Calculated properties

## Pm-3m RuAl(100) on Pnnm OsP2(010), fit 3
r2SCAN+rVV10 results
remark: this method failed a lab check: work of separation
work of separation: 4.48 J/m²

## Y₂C(101̄4) [R3̄m] grown on BaNb₇O₉(001) [P4/mmm]
r2SCAN+rVV10 results
work of separation: 1.84 J/m²
shortest distance across: 2.25 Å
contact potential: -0.140 eV

## RuAl(110)/LiCl(001) (rock salt type)
r2SCAN+rVV10 results
remark: this method failed a lab check: a work of adhesion's change between two substrates
work of separation: 0.48 J/m²
work of adhesion (at most twice the metal's surface energy): 0.48 J/m²
contact angle: 145 degrees

## P-3m1 SrMg2N2(10-11) on P4/nmm BiOI(001)
r2SCAN+rVV10 results
work of separation: 0.39 J/m²
shortest distance across: 3.07 Å